DFT results

Formula  Space group  System  Method  Remark  Result
Cu2V2O7  Pnma  temperature: 300  Boltzmann equation in r2SCAN+U  without scattering by spins  mean lattice thermal conductivity at 300 K by the Boltzmann equation in r2SCAN+U 1.71 W/(m K); lattice thermal conductivity in its worst direction at 300 K by the Boltzmann equation in r2SCAN+U 1.60 W/(m K); ratio of the best direction's lattice thermal conductivity to the worst's at 300 K by the Boltzmann equation in r2SCAN+U 1.11
CuBe4O4F  P-3m1  temperature: 300, grain: 20  Boltzmann equation in r2SCAN+U  -  mean lattice thermal conductivity at 300 K by the Boltzmann equation in r2SCAN+U 106.04 W/(m K); lattice thermal conductivity in its worst direction at 300 K by the Boltzmann equation in r2SCAN+U 40.84 W/(m K); ratio of the best direction's lattice thermal conductivity to the worst's at 300 K by the Boltzmann equation in r2SCAN+U 3.39; mean width of the phonons, as a share of their frequency, at 300 K by the Boltzmann equation in r2SCAN+U 0.38 %; share of the lattice thermal conductivity that is tunnelling between modes at 300 K by the Boltzmann equation in r2SCAN+U 0.13 %; mean lattice thermal conductivity in r2SCAN+U at 300 K in grains of 20 nm 26.5 W/(m K)